Formula & Symmetry & Method & Remark & Magnetic moment [μB/formula unit] \\
\hline
Na$_2$AuTl & Pnma & DFT (r2SCAN) & - & 0.00 \\
TaCo2Ni & R-3m & DFT (r2SCAN) & the magnetic order is undecided & 1.0 \\
Tm3ScO6 & R3 & DFT (r2SCAN) & 4f moments left out & 0.00 \\
CeNi2Sn & Pmma & DFT (r2SCAN) & - & 0.00 \\
Cu3Mn2O4F2 & C2/m & DFT (r2SCAN) & - & 0.00 \\
SrB$_4$S$_7$ & Pmn2$_1$ & DFT (r2SCAN) & - & 0.00 \\
IrNi$_5$Cu$_2$ & Immm & DFT-PBEsol & - & 0.88 \\
Fe$_2$AlSb & R$\bar{3}$m & r2SCAN+rVV10 & the magnetic order is undecided & 4.82 \\
half-Heusler VNiAs & - & DFT-PBE & another spin order may be lower & 1.95 \\
GeIrS & P2$_1$/c & DFT (r2SCAN) & - & 0.00 \\
K$_2$CuMnF$_6$ & P4/mbm & r2SCAN+U & - & 4.0 \\
KNbMoN$_4$ & I$\bar{4}$ & DFT (r2SCAN) & - & 0.00 \\